At the r2SCAN+U level, Mg$_{2}$TaVO$_{6}$ (R3, no. 146) shows a net magnetic moment μ of 0.00 μ_B/atom.
At the r²SCAN level, LiGdCl$_{4}$ (I4$_{1}$/a, no. 88) shows a bulk-to-shear modulus ratio of 3.28, a longitudinal speed of sound of 4.01 km s⁻¹, a transverse elastic wave velocity v$_{t}$ of 1.87 km s⁻¹, a Debye-averaged speed of sound of 2.11 km s⁻¹, a Θ$_{D}$ of 220 K and a minimum lattice thermal conductivity of 0.53 W/m-K.
According to r²SCAN, Mg$_{2}$NiSn$_{2}$ (C2/m, no. 12) has a shear modulus of elasticity of 14.6 GPa, a Young's modulus (Y) of 40.3 GPa, a Poisson's coefficient ν of 0.38, a ρ$_{calc}$ of 5.53 g/cm^3, a bulk modulus B of 55.6 GPa and a universal anisotropy index A^U of 6.5.
At the PET-MAD-S 1.6 (machine-learned potential) level, CaSn$_{2}$Se$_{3}$ (P-3m1, no. 164) (remark: without LO-TO splitting) shows a highest optical phonon frequency at Γ of 216 cm-1.
At the r²SCAN level, Ba$_{3}$(BO$_{3}$)P (P6$_{3}$/mmc, no. 194) shows an electron polaron coupling constant α of 2.83, a polaron binding energy for electrons of 110 meV, a polaron-renormalized electron effective mass of 1.9 m_e, a hole–LO-phonon Fröhlich coupling α$_{h}$ of 3.37, a polaronic binding energy of a hole of 134 meV and a mean energy of the longitudinal polar phonons of 37 meV.
At the HSE06+SOC level, Hg0.3125Mg0.6875Se0.9375Te0.0625/Hg0.1875Cd0.8125Se on GaSb(001) shows a conduction-band edge of the second layer above that of the first layer of -0.523 eV, a valence-band edge of the first layer above that of the second layer of -0.224 eV, a calculated bandgap of the first layer of 1.782 eV and a calculated bandgap of the second layer of 1.035 eV.
At the r²SCAN level, Er$_{5}$Ru$_{2}$O$_{12}$ (C2/m, no. 12) (remark: 4f levels left out) shows an E_above_hull of 0.0 meV atom⁻¹, a ρ$_{calc}$ of 8.48 g/cm^3 and a net magnetic moment excluding 4f moments of 0.00 μB per formula unit.
At the linear response in r2SCAN level, Th$_{2}$NiC$_{2}$ (I4/mmm, no. 139) shows an electron-phonon coupling constant λ (r2SCAN) of 0.19.
According to r²SCAN, SrCoGe$_{3}$ (I4mm, no. 107) has a real permittivity ε′ at 633 nm of -0.42 and an imaginary dielectric function ε$_{2}$(633 nm) of 17.
According to r²SCAN, RhPt$_{3}$Bi$_{4}$ (P2/m, no. 10) has a CIELAB lightness L* of 85, a color coordinate a* of 1, a b* of 7 and a C* of 7.
At the r²SCAN level, La$_{2}$Pd$_{3}$InGe$_{4}$ (P-4m2, no. 115) shows a CIELAB lightness L* of 77, a color coordinate a* of -4, a b* of 2 and a C* of 4.
At the r2SCAN+rVV10 level, Fm-3m Pd(100) on Fd-3m La2Sn2O7(100) shows a smallest cross-interface atomic separation of 2.00 Å.
According to r²SCAN, RbPdRhF$_{6}$ (Imma, no. 74) has an average net Bader charge per Rb atom of 0.94 e, an average net Bader charge per Pd atom of 1.32 e, an average net Bader charge per Rh atom of 1.68 e and an average net Bader charge per F atom of -0.66 e.
According to r2SCAN+rVV10, KHIBr (Pm) has a V$_{zz}$(K) of 1.10 ×10²¹ V/m², an asymmetry parameter of the electric field gradient at K of 0.62, a magnitude of the K quadrupole coupling constant of 1.60 MHz, a highest pure quadrupole resonance frequency of potassium of 0.852 MHz, a V$_{zz}$(H) of 1.07 ×10²¹ V/m² and an asymmetry parameter of the electric field gradient at H of 0.01.
According to r2SCAN shifted to the HSE06 gap+SOC, Pb$_{2}$Mg(BO$_{3}$)$_{2}$ (C2/m, no. 12) has an absorption threshold for vertical transitions at α = 1 μm⁻¹ of 3.78 eV, a calculated absorption onset relative to the band gap of 0.41 eV, an absorption threshold for vertical transitions at α = 10 μm⁻¹ of 4.08 eV, a direct optical absorption coefficient α at λ = 589 nm of 0.00 per μm and an ideal solar cell efficiency for a 0.5 μm thick absorber with direct absorption only of 0.2 %.
At the r2SCAN+rVV10 level, amorphous Hf-Y-Si-O (cation ratio Hf:Y:Si = 71:19:10) (remark: a learned potential made the glass) shows a density d of 8.05 g/cm^3.